Simulation summary

compound  symmetry  system  method  electron conductivity mass m*c from the HSE06 band structure [m0]
CuAlTeSe  P2221  carriers: electrons  a thermal average over PBEsol's bands (fitted to HSE06's)  0.200
tetragonal GeSiC2  P-4m2, No. 115  carriers: electrons  a thermal average over PBEsol's bands (fitted to HSE06's, with spin-orbit coupling)  0.325
hexagonal ScAlCO  P6_3mc, No. 186  -  a thermal average over PBEsol's bands (fitted to HSE06's)  0.600